Computed values

According to DFT-r2SCAN, La3Al4Sn2 intermetallic in P-62m, No. 189 has an electron occupation of the 5d subshell per lanthanum atom of 2.3, a centre of gravity of the occupied La 5d states with respect to the Fermi energy of -2.30 eV, an electron occupation of the 4f subshell per lanthanum atom of 0.2, a centre of gravity of the occupied La 4f states with respect to the Fermi energy of -1.60 eV, an electron occupation of the 3p subshell per aluminum atom of 2.0 and a centre of gravity of the occupied Al 3p states with respect to the Fermi energy of -3.18 eV.
At the DFT-r2SCAN level, La6Ge3N2 in I4/mmm, No. 139 shows an elastic stiffness C11 of 102 GPa, an elastic stiffness C12 of 54.6 GPa, an elastic stiffness C13 of 34.1 GPa, an elastic stiffness C33 of 120 GPa, an elastic stiffness C44 of 20.6 GPa and an elastic stiffness C66 of 46.7 GPa.
At the DFT-PBEsol level, Mg2Pb2SnS5 in R3m (-1.2% uniaxial strain along [0001]) (remark: without LO-TO splitting) shows a highest Γ-point phonon frequency of 314 cm^-1.
According to DFT-r2SCAN, a configurationally random alloy of Ni1.5Ag1.5Pt in Pm-3m, No. 221 has a site-averaged size of the atomic-sphere spin moment on nickel of 0.94 μB and a site-averaged size of the atomic-sphere spin moment on platinum of 0.18 μB.
According to r²SCAN+rVV10, YIr2(100) [Fd-3m] deposited on CoAsS(010) [Pca21] has a shortest interfacial contact distance of 2.23 Å and a potential step due to the interface dipole of -1.89 eV.
According to DFT-r2SCAN, BaHfPt intermetallic in P4/nmm, No. 129 has an ε_2^inter(0.5 eV) of 19, an ε_2^inter(0.75 eV) of 18, an ε_2^inter(1 eV) of 12, an ε_2^inter(1.25 eV) of 12, an ε_2^inter(1.5 eV) of 16 and an ε_2^inter(2 eV) of 13.
According to r²SCAN+rVV10, C13H9AlBCl6N in P-1, No. 2 has a conduction-band effective mass at 25° from [11−1] of 2.6 m_e, a conduction-band effective mass at 14° from [011] of 3.9 m_e and a conduction-band effective mass 6° off the bc-plane normal of 18 m_e.
At the r²SCAN+rVV10 level, BaCaTe2 (barium calcium telluride) in R-3m, No. 166 shows a c_V(298 K) of 0.225 J/g·K.
According to DFT-r2SCAN, Y2BiRuO8 (yttrium bismuth ruthenium oxide) in Cmmm, No. 65 has a distance between the nearest ruthenium and oxygen atoms of 1.86 Å, a distance between the nearest bismuth and oxygen atoms of 2.09 Å and a distance between the nearest yttrium and oxygen atoms of 2.17 Å.
According to HSE06+SOC, conduction electrons in KNOF2 in Pnma, No. 62 (remark: The electrons are so heavy that they may hop rather than move in bands, which the calculation assumes) has a thermoelectric power at 900 K and a carrier density of 1e+18 cm⁻³ of -841 μV K⁻¹, a thermoelectric power at 900 K and a carrier density of 1e+19 cm⁻³ of -642 μV K⁻¹, a thermoelectric power at 900 K and a carrier density of 1e+20 cm⁻³ of -444 μV K⁻¹ and a thermoelectric power at 900 K and a carrier density of 1e+21 cm⁻³ of -245 μV K⁻¹.
According to DFT-r2SCAN, rock-salt titanium nitride in Fm-3m, No. 225 has a magnetic moment per atom of 0.00 μB/atom.
At the r²SCAN+rVV10 level, C5H6BiCl4N in Cc, No. 9 shows a m_e* (8° from c*) of 6.8 m_e and an electron effective mass in a direction tilted 8 degrees from the a axis of 30 m_e.